Simulation summary

MgCo2 in P63/mmc, no. 194 was studied in DFT (r2SCAN), where its magnetic moment equals 3.2 μB per formula unit.

Ti7GaC8 in Fm-3m was studied in DFT (r2SCAN), where its magnetic moment equals 0.00 μB per formula unit.

ErV2Ga4 in I4/mmm, no. 139 was studied in DFT (r2SCAN) (remark: other calculations of this phase find no net moment), where its magnetic moment equals 3.08 μB per formula unit.

VReB3 in Cmcm, no. 63 was studied in DFT (PBE), where its magnetic moment equals 0.00 μB per formula unit.